r2SCAN run on orthorhombic VMnB3 (space group Cmcm) finished: net moment = 0.0 μB per atom